First-principles data

HSEsol run on ZrSb2 (I4/mcm) finished: cell volume V (12 atoms) = 279.8 Å³
PBEsol run on YCuZn4 (No. 160) finished: cell volume V (hexagonal axes) = 285.8 Å³, number of atoms in the cell = 18